Task: estimate the r2SCAN result for the manganese niobium oxide Mn₄Nb₂O₉ (P3̄c1).
Answer: unit cell volume (30 atoms) 345.9 Å³ and volume per atom 11.53 Å³

Q: What does PET-OMAD-S (machine-learned potential) give for SrMgAuAg intermetallic (R3m)?
A: The unit cell volume (hexagonal axes) is 294.4 Å³ and the number of atoms in the cell is 12.

Q: What does HSE06 give for MgPt₄Pd₄ intermetallic (I4/mmm)?
A: The volume of the conventional unit cell is 270.2 Å³ and the number of atoms in the cell is 18.

Task: estimate the PBEsol result for V₂CrMoPt₈ intermetallic (Fmmm) (remark: not the ground state).
Answer: cell volume V 685.8 Å³ and number of atoms in the cell 48

Q: What does PBE give for ReO3 (Pnma)?
A: The conventional cell volume (Z = 4) is 197.9 Å³.

Task: estimate the PBE result for the manganese nickel oxide MnNiO₂ (P4/mmm) (remark: not the ground state).
Answer: unit cell volume 39.99 Å³ and number of atoms in the cell 4

Task: estimate the AM05 result for the rubidium sodium sulfide RbNaS (P4/nmm).
Answer: unit-cell volume (Z = 2) 168.1 Å³

Q: What does r2SCAN+D3(BJ) give for Al2Se2S (Cm)?
A: The cell volume V (Z = 4) is 434.0 Å³.

Task: estimate the HSE06 result for Au2HfSe3 (C2/m).
Answer: cell volume (24 atoms) 580.2 Å³ and volume per atom 24.17 Å³

Q: What does PBEsol+D3(BJ) give for InAl₂PAs₂ (I4̄m2)?
A: The volume of the conventional unit cell (Z = 2) is 276.1 Å³.

Q: What does r2SCAN+rVV10 give for Ag2GaAlS4 (I-4)?
A: The unit cell volume (16 atoms) is 337.3 Å³.

Q: What does r2SCAN give for La₂RhIrAl₄ intermetallic (Amm2)?
A: The volume of the conventional unit cell is 333.1 Å³ and the number of atoms in the cell is 16.

Q: What does SevenNet-l3i5 (machine-learned potential) give for NiCu₂ intermetallic (Fm3̄m)?
A: The unit-cell volume is 165.0 Å³ and the number of formula units Z is 4.

Task: estimate the r2SCAN result for the rubidium thallium aluminum oxide RbTlAl₂O₄ (Pmn2₁).
Answer: conventional cell volume (16 atoms) 248.8 Å³ and volume per atom 15.55 Å³

Q: What does r2SCAN+rVV10 give for the zirconium molybdenum oxide ZrMoO₅ (Pnma)?
A: The cell volume (Z = 4) is 538.2 Å³ and the volume per atom is 19.22 Å³.

Q: What does r2SCAN give for Pb4MgSe2Te3 (I4mm)?
A: The unit-cell volume (Z = 2) is 626.6 Å³.